Simulation summary

intermetallic BaLaAl4 [F-43m, no. 216]; DFT-r2SCAN; bulk modulus: 56 GPa
Ga7Te10 [R32], (01-12) surface, ending in Ga over Ga and Te, from the bulk band edges; DFT-HSE06; surface ionization energy: 5.34 eV
intermetallic Mg6Rh2Ag [P-3m1, no. 164]; DFT-r2SCAN; field gradient Vzz (Rh): -1.17 ×10²¹ V/m²; field gradient's asymmetry (Rh): 0.00; field gradient Vzz (Ag): 0.96 ×10²¹ V/m²; field gradient's asymmetry (Ag): 0.00
Zr4Ta4SiGe3 [Pm, no. 6], keeping the Zr4Mo4SiGe3 lattice; HISS; theoretical band gap: 0.00 eV
nickel gallium antimonide Ni3GaSb [P-6m2, no. 187], (11-24) surface, ISPIN = 1; DFT-r2SCAN; surface energy: 1.63 J/m2
lanthanum aluminum carbide LaAl3C3 [P-6m2, no. 187]; DFT-r2SCAN; density: 4.58 g/cm³; cohesive energy: 5.66 eV/atom
Ga3AlN2As2 [Cmm2, no. 35]; MGGAC; density of states within about 0.2 eV of the Fermi level: 0.092 states/eV per atom
Cd4TeSe3 [P-43m, no. 215], T = 300 K; r²SCAN+rVV10; lattice thermal conductivity: 3.8 W/(m K); isotopically pure lattice thermal conductivity: 3.8 W/(m K); lattice thermal conductivity in 100 nm grains: 2.1 W/(m K); lattice thermal diffusivity: 2.8 mm²/s; isochoric heat capacity: 1.34 MJ/(m³ K); heat capacity weighted anharmonic linewidth percent of frequency: 2.9
rubidium lithium uranium bromide Rb2LiUBr6 [Fm-3m, no. 225]; r²SCAN+U; sizes of spin moments (with spin-orbit coupling, U): 2.66 μB; net spin moment (with spin-orbit coupling): 2.90 μB per formula unit
calcium bismuth oxide CaBi2O4 [C2/m, no. 12]; DFT-r2SCAN (remark: doubtful: it includes the strain energy of another functional's geometry); energy of formation: -1.88 eV/atom
intermetallic Y2RhGa6 [P-3m1, no. 164]; DFT-r2SCAN; mean Bader basin volume (Y): 15.9 Å³; mean Bader basin volume (Rh): 20.7 Å³; mean Bader basin volume (Ga): 18.6 Å³
CeCr2Si2C [P4/mmm, no. 123], (113) surface; DFT-r2SCAN; surface energy: 1.68 J/m2
sodium praseodymium samarium selenide Na2PrSmSe4 [P2/m, no. 10]; r²SCAN+rVV10; mean Bader charge (Na): 0.86 e; mean Bader charge (Pr): 1.88 e; mean Bader charge (Sm): 1.88 e; mean Bader charge (Se): -1.37 e
gold gallium telluride AuGaTe2 [I-42d, no. 122], [110] axis strained uniaxially by +2.4%; DFT-PBEsol; energy relative to the unstrained cell: 3.046 meV/atom; uniaxial stress, positive in tension: 1.373 GPa
La0.5Y0.5Sc0.75Lu0.25O3/PbZrO3 on La0.5Y0.5Sc0.75Lu0.25O3(001); a dielectric-dependent hybrid+SOC (remark: this method failed a lab check: barrier for electrons); electron barrier from the first layer into the second: -2.273 eV
intermetallic MgNbZn6 [P4/mmm, no. 123]; DFT-r2SCAN (remark: metallic, and in good metals electrons carry most of the heat); bulk over shear modulus: 2.59; longitudinal sound speed: 4.58 km/s; transverse sound speed: 2.32 km/s; mean sound speed: 2.60 km/s; Debye temperature: 312 K; minimum lattice thermal conductivity: 0.83 W/(m K)